Computed values

Formula; Method; Binding energy per unit area [meV Å⁻²]; d_interlayer [Å]; Interfacial dipole [eV]
2D heterostructure MoO3/SnS2; r2SCAN+rVV10; 8.59; 3.04; -0.0859
ZrSSe on HfSe2; r2SCAN+rVV10; 13.8; 3.43; 0.0315